HfRuFeGa (F-43m) by r2SCAN → volume of the unit cell (16 atoms) 231.6 Å³
triclinic Al2GeSiTe6 (P1, no. 1) by r²SCAN+rVV10 → unit cell volume 327.7 Å³, number of formula units Z 1, volume per atom 32.77 Å³
LaCuOTe (P4/nmm) by HSE06 → unit-cell volume (Z = 2) 164.3 Å³
hexagonal NbTaB4 (P6/mmm, no. 191) by r2SCAN → cell volume V 55.02 Å³, number of formula units Z 1, volume per atom 9.170 Å³
tetragonal V2CsS2O (P4/mmm, no. 123) by PBEsol → volume of the unit cell 111.9 Å³, number of atoms in the cell 6
tetragonal ordered Hf0.5Zr0.5SiSe0.5S0.5 (P4mm, no. 99) by PBE → unit cell volume 107.9 Å³, number of atoms in the cell 6, volume per atom 17.98 Å³
monoclinic NbRb2F2Br4 (C2/m, no. 12) by PET-MAD-S 1.6 (machine-learned potential) → cell volume (Z = 2) 544.6 Å³, volume per atom 30.26 Å³
Fe4Co2Al3Si3 (Imm2) by PBEsol → unit cell volume (Z = 2) 255.1 Å³, volume per atom 10.63 Å³
tetragonal MnCuAs (P4/nmm, no. 129) by PBEsol (remark: not the ground state) → volume of the conventional unit cell (6 atoms) 81.25 Å³, volume per atom 13.54 Å³
orthorhombic PtTiSi2 (Pmn2_1, no. 31) by PET-OMAD-S (machine-learned potential) → unit cell volume 112.8 Å³, number of formula units Z 2
cubic BiHfSrLiO6 (F-43m, no. 216) by PET-OMAD-S+D3(BJ) (machine-learned potential) → unit cell volume 541.7 Å³, number of formula units Z 4
rhombohedral calcium cyanamide (R-3m, no. 166) by r2SCAN → unit cell volume (hexagonal axes) 173.5 Å³, number of formula units Z 3
half-Heusler PtMgSb by HSE12s → unit-cell volume (Z = 4) 246.4 Å³, volume per atom 20.54 Å³
trigonal silicon phosphide (P-3m1, no. 164) by LDA → unit-cell volume 78.63 Å³, number of atoms in the cell 4
cubic Bi4Cu3La3 (I-43d, no. 220) by r²SCAN+rVV10 → conventional cell volume 1007 Å³, number of atoms in the cell 40
Ga2Al2SiO8 (C2/m) by PBE → conventional cell volume (26 atoms) 265.6 Å³